Computed values

formula; symmetry; theory; result
AgAuPb8; C222; PBE+D3(BJ); "volume of the conventional unit cell (20 atoms) 579.7 Å³; volume per atom 28.99 Å³"
ScGa3O6; R3; DFT-PBE; volume of the conventional unit cell (hexagonal axes, 30 atoms) 315.8 Å³